Simulation summary

[r2SCAN] As5ScY4 (I4/m, No. 87): distance to the convex hull = 20 meV per atom, cohesive energy of the solid = 5.24 eV per atom, electronic DOS g(EF) = 0.08 per eV per atom, γ_band = 1.9 mJ/(mol K²), mass density = 5.39 g/cm3
[r²SCAN, harmonic, at constant volume] Ag2InTe3 (Cc, No. 9): harmonic heat capacity CV at 298 K (r2SCAN) = 146.4 J/(mol K)
[r²SCAN+rVV10] BaMgP2 (Cm, No. 8): distance to the convex hull = 106 meV per atom, cohesive energy of the solid = 3.77 eV per atom, electronic DOS g(EF) = 0.18 per eV per atom, γ_band = 1.72 mJ/(mol K²), mass density = 3.71 g/cm3
[r²SCAN+rVV10] AsLa6P5 (C2/m, No. 12): distance to the convex hull = 2 meV per atom, cohesive energy of the solid = 5.67 eV per atom, electronic DOS g(EF) = 0.015 per eV per atom, γ_band = 0.5 mJ/(mol K²), mass density = 5.26 g/cm3
[r2SCAN] La4ScZn5 (P4/mmm): distance to the convex hull = 28 meV per atom, cohesive energy of the solid = 3.03 eV per atom, electronic DOS g(EF) = 0.98 per eV per atom, γ_band = 23.2 mJ/(mol K²), mass density = 6.24 g/cm3
[r2SCAN] Br3ClSr2 (P-4m2, No. 115): average linear thermal expansion coefficient at 300 K = 25.27 10⁻⁶/K, Grüneisen parameter at 300 K = 1.975, Cp at 300 K = 152.94 J/(mol K), standard entropy at 298.15 K = 270.24 J/(mol K)
[r²SCAN+rVV10] AuTeY2 (Cmcm, No. 63): distance to the convex hull = 25 meV per atom, cohesive energy of the solid = 5.00 eV per atom, electronic DOS g(EF) = 0.48 per eV per atom, γ_band = 4.48 mJ/(mol K²), mass density = 7.90 g/cm3, DFT+SOC formation energy = -1.267 eV per atom
[r2SCAN] Fe4Ir5Zn (P4/mmm): distance to the convex hull = 11 meV per atom, cohesive energy of the solid = 5.78 eV per atom, electronic DOS g(EF) = 0.25 per eV per atom, γ_band = 5.9 mJ/(mol K²), mass density = 15.49 g/cm3, DFT+SOC formation energy = -0.193 eV per atom
[r²SCAN+rVV10] C40H24F4N2O8Ru2 (P-1, No. 2): distance to the convex hull = 269 meV per atom, cohesive energy of the solid = 5.45 eV per atom, electronic DOS g(EF) = 0.09 per eV per atom, γ_band = 17.6 mJ/(mol K²), mass density = 1.64 g/cm3
[PET-MAD, harmonic, at constant volume, on a structure that the potential relaxed and DFT didn't] Au3Ni2Y (C222_1, No. 20): harmonic heat capacity at 298 K by a learned potential = 144.0 J/(mol K)
[PBEsol+DMFT] LiO3Ru (P2_1/m, No. 11): γ = 9.860 mJ/(mol K²)
[r2SCAN] ScPdGa (Pnma): CV,m at 50 K = 24.0 J/(mol K), CV,m at 100 K = 50.4 J/(mol K), CV,m at 200 K = 66.9 J/(mol K), CV,m at 298 K = 71.1 J/(mol K), CV,m at 600 K = 73.8 J/(mol K), CV,m at 1000 K = 74.4 J/(mol K)
[r2SCAN] F5PtSr (C2/c, No. 15): distance to the convex hull = 131 meV per atom, cohesive energy of the solid = 4.28 eV per atom, electronic DOS g(EF) = 0.12 per eV per atom, γ_band = 2.03 mJ/(mol K²), mass density = 5.16 g/cm3, DFT+SOC formation energy = -2.594 eV per atom
[PBEsol] CaCd2La (Fm-3m, No. 225): min. optical phonon freq. at Γ (imag. as negative) = 72.73 cm^-1, average linear thermal expansion coefficient at 300 K = 14.96 10⁻⁶/K, Grüneisen parameter at 300 K = 1.375, Cp at 300 K = 101.52 J/(mol K), standard entropy at 298.15 K = 188.28 J/(mol K)
[r2SCAN] Cu6In6Zr (Immm, No. 71): distance to the convex hull = 7 meV per atom, cohesive energy of the solid = 3.47 eV per atom, electronic DOS g(EF) = 0.24 per eV per atom, γ_band = 7.4 mJ/(mol K²), mass density = 8.75 g/cm3
[r²SCAN+U] La3MnGa5O14 (P321): lattice vibrational entropy at 50 K = 39 J/(mol K), lattice vibrational entropy at 100 K = 133 J/(mol K), lattice vibrational entropy at 200 K = 322 J/(mol K), lattice vibrational entropy at 298 K = 483 J/(mol K), lattice vibrational entropy at 600 K = 826 J/(mol K), lattice vibrational entropy at 1000 K = 1104 J/(mol K)
[r2SCAN] MgSr6Zn5 (Cmmm, No. 65): distance to the convex hull = 49 meV per atom, cohesive energy of the solid = 1.78 eV per atom, electronic DOS g(EF) = 0.70 per eV per atom, γ_band = 19.9 mJ/(mol K²), mass density = 3.99 g/cm3
[PBEsol+DMFT] S2V (R-3m, No. 166), +0.8% equibiaxial strain in (0001): γ = 9.150 mJ/(mol K²)
[r2SCAN] Sr2Ag6ZnGa (C2/m): distance to the convex hull = 101 meV per atom, cohesive energy of the solid = 2.67 eV per atom, electronic DOS g(EF) = 0.41 per eV per atom, γ_band = 9.7 mJ/(mol K²), mass density = 6.73 g/cm3
[r²SCAN+rVV10] GeIrS3 (P2_1/m, No. 11): distance to the convex hull = 107 meV per atom, cohesive energy of the solid = 4.57 eV per atom, electronic DOS g(EF) = 0.25 per eV per atom, γ_band = 2.90 mJ/(mol K²), mass density = 6.40 g/cm3, DFT+SOC formation energy = -0.394 eV per atom
[PBEsol] K3Sb (P6_3/mmc, No. 194): min. optical phonon freq. at Γ (imag. as negative) = 36.95 cm^-1, average linear thermal expansion coefficient at 300 K = 30.12 10⁻⁶/K, linear thermal expansion coefficient perpendicular to the c axis at 300 K = 31.09 10⁻⁶/K, linear thermal expansion coefficient parallel to the c axis at 300 K = 28.18 10⁻⁶/K, Grüneisen parameter at 300 K = 1.204, Cp at 300 K = 101.44 J/(mol K)
[r2SCAN] W5Ge3 (I4/mcm): lattice vibrational entropy at 50 K = 30.4 J/(mol K), lattice vibrational entropy at 100 K = 99.2 J/(mol K), lattice vibrational entropy at 200 K = 208.0 J/(mol K), lattice vibrational entropy at 298 K = 281.6 J/(mol K), lattice vibrational entropy at 600 K = 416.8 J/(mol K), lattice vibrational entropy at 1000 K = 517.6 J/(mol K)
[r2SCAN] Pt3RhV12 (Pmmm, No. 47): distance to the convex hull = 3 meV per atom, cohesive energy of the solid = 5.37 eV per atom, electronic DOS g(EF) = 1.06 per eV per atom, γ_band = 39.8 mJ/(mol K²), mass density = 9.88 g/cm3, DFT+SOC formation energy = -0.466 eV per atom
[PBEsol+DMFT] MoNb2Ni (P4/mmm, No. 123): γ = 11.416 mJ/(mol K²)
[r2SCAN] Ga4IrLa2Ni3 (P-4m2, No. 115): distance to the convex hull = 8 meV per atom, cohesive energy of the solid = 4.66 eV per atom, electronic DOS g(EF) = 0.65 per eV per atom, γ_band = 15.3 mJ/(mol K²), mass density = 8.70 g/cm3, DFT+SOC formation energy = -0.631 eV per atom
[r2SCAN] AuVZn (Cmcm, No. 63): distance to the convex hull = 0.0 meV per atom, cohesive energy of the solid = 3.38 eV per atom, electronic DOS g(EF) = 0.55 per eV per atom, γ_band = 3.90 mJ/(mol K²), mass density = 11.48 g/cm3, DFT+SOC formation energy = -0.212 eV per atom
[r2SCAN] Ca2Rh5B4 (Fmmm): isobaric heat capacity at 300 K = 234 J/(mol K), mass-specific heat capacity at 300 K = 0.367 J/(g K), electronic heat capacity = 2 J/(mol K)
[PET-MAD, harmonic, at constant volume, on a structure that the potential relaxed and DFT didn't] HfO5W (P-1, No. 2): harmonic heat capacity at 298 K by a learned potential = 130.9 J/(mol K)
[r2SCAN] Ni2Pt5Rh (Pbam, No. 55): distance to the convex hull = 24 meV per atom, cohesive energy of the solid = 5.47 eV per atom, electronic DOS g(EF) = 1.22 per eV per atom, γ_band = 23.04 mJ/(mol K²), mass density = 17.59 g/cm3, DFT+SOC formation energy = -0.071 eV per atom
[r²SCAN+rVV10] Ag2Br6Sb (Pnnm, No. 58): distance to the convex hull = 22 meV per atom, cohesive energy of the solid = 2.48 eV per atom, electronic DOS g(EF) = 0.80 per eV per atom, γ_band = 17.01 mJ/(mol K²), mass density = 5.25 g/cm3, DFT+SOC formation energy = -0.476 eV per atom
[r2SCAN] GeMoTi2 (P4/mmm, No. 123): distance to the convex hull = 78 meV per atom, cohesive energy of the solid = 5.19 eV per atom, electronic DOS g(EF) = 0.48 per eV per atom, γ_band = 4.56 mJ/(mol K²), mass density = 7.04 g/cm3
[PBEsol+DMFT] MoO5P (C2/c, No. 15), under 4 GPa: γ = 29.729 mJ/(mol K²)